First-principles data

Task: estimate the r2SCAN+rVV10 result for ordered Mg0.5Zn0.5Se (space group Pnma).
Answer: 50 K vibrational entropy 11.4 J/(mol K), 100 K vibrational entropy 28.0 J/(mol K), 200 K vibrational entropy 54.4 J/(mol K), 298 K vibrational entropy 72.4 J/(mol K), 600 K vibrational entropy 106.0 J/(mol K) and 1000 K vibrational entropy 131.2 J/(mol K)

Q: What does r2SCAN give for LaNbO4 (space group P2/c)?
A: The 50 K vibrational entropy is 7.8 J/(mol K), the 100 K vibrational entropy is 30.6 J/(mol K), the 200 K vibrational entropy is 81.0 J/(mol K), the 298 K vibrational entropy is 123.0 J/(mol K), the 600 K vibrational entropy is 213.6 J/(mol K) and the 1000 K vibrational entropy is 286.8 J/(mol K).

Task: estimate the r2SCAN result for SrBi3CuS6 (space group Pmc2_1).
Answer: 50 K vibrational entropy 68 J/(mol K), 100 K vibrational entropy 166 J/(mol K), 200 K vibrational entropy 317 J/(mol K), 298 K vibrational entropy 417 J/(mol K), 600 K vibrational entropy 603 J/(mol K) and 1000 K vibrational entropy 742 J/(mol K)

Q: What does r2SCAN give for CdZnGe2P4 (space group I-4)?
A: The 50 K vibrational entropy is 23.2 J/(mol K), the 100 K vibrational entropy is 70.4 J/(mol K), the 200 K vibrational entropy is 157.6 J/(mol K), the 298 K vibrational entropy is 224.0 J/(mol K), the 600 K vibrational entropy is 354.4 J/(mol K) and the 1000 K vibrational entropy is 454.4 J/(mol K).

Q: What does r2SCAN+U give for NiCrO(PO4) (space group C2/c)?
A: The 50 K vibrational entropy is 4.0 J/(mol K), the 100 K vibrational entropy is 21.6 J/(mol K), the 200 K vibrational entropy is 71.2 J/(mol K), the 298 K vibrational entropy is 118.4 J/(mol K), the 600 K vibrational entropy is 227.2 J/(mol K) and the 1000 K vibrational entropy is 320.8 J/(mol K).

Q: What does r2SCAN give for Ag3TaS4 (space group Pmn2_1)?
A: The 50 K vibrational entropy is 76.8 J/(mol K), the 100 K vibrational entropy is 149.6 J/(mol K), the 200 K vibrational entropy is 253.6 J/(mol K), the 298 K vibrational entropy is 324.8 J/(mol K), the 600 K vibrational entropy is 458.4 J/(mol K) and the 1000 K vibrational entropy is 559.2 J/(mol K).

Task: estimate the r2SCAN result for ZrFeIrAl (space group F-43m).
Answer: 50 K vibrational entropy 5.6 J/(mol K), 100 K vibrational entropy 27.2 J/(mol K), 200 K vibrational entropy 73.2 J/(mol K), 298 K vibrational entropy 107.6 J/(mol K), 600 K vibrational entropy 174.0 J/(mol K) and 1000 K vibrational entropy 224.0 J/(mol K)

Task: estimate the r2SCAN result for β-germanium nitride (Ge3N4) (space group P6_3/m).
Answer: 50 K vibrational entropy 4.2 J/(mol K), 100 K vibrational entropy 21.0 J/(mol K), 200 K vibrational entropy 65.1 J/(mol K), 298 K vibrational entropy 105.0 J/(mol K), 600 K vibrational entropy 199.5 J/(mol K) and 1000 K vibrational entropy 281.4 J/(mol K)
Experimentally, Ge3N4 (phase not stated) has a standard entropy of 155 J/(mol K).

Q: What does r2SCAN+rVV10 give for FrAuSiS3 (space group C2/m)?
A: The 50 K vibrational entropy is 52.2 J/(mol K), the 100 K vibrational entropy is 102.0 J/(mol K), the 200 K vibrational entropy is 172.2 J/(mol K), the 298 K vibrational entropy is 222.0 J/(mol K), the 600 K vibrational entropy is 319.2 J/(mol K) and the 1000 K vibrational entropy is 394.2 J/(mol K).

Task: estimate the r2SCAN result for Li3BS3 (space group Pnma).
Answer: 50 K vibrational entropy 12.6 J/(mol K), 100 K vibrational entropy 42.0 J/(mol K), 200 K vibrational entropy 105.0 J/(mol K), 298 K vibrational entropy 156.8 J/(mol K), 600 K vibrational entropy 264.6 J/(mol K) and 1000 K vibrational entropy 350.0 J/(mol K)

Q: What does r2SCAN give for MgIrF6 (space group P312)?
A: The 50 K vibrational entropy is 12.8 J/(mol K), the 100 K vibrational entropy is 46.4 J/(mol K), the 200 K vibrational entropy is 119.2 J/(mol K), the 298 K vibrational entropy is 179.2 J/(mol K), the 600 K vibrational entropy is 303.2 J/(mol K) and the 1000 K vibrational entropy is 402.4 J/(mol K).

Task: estimate the r2SCAN+rVV10 result for Ga2Te5 (space group I4/m).
Answer: 50 K vibrational entropy 55.3 J/(mol K), 100 K vibrational entropy 133.0 J/(mol K), 200 K vibrational entropy 238.0 J/(mol K), 298 K vibrational entropy 304.5 J/(mol K), 600 K vibrational entropy 424.2 J/(mol K) and 1000 K vibrational entropy 513.1 J/(mol K)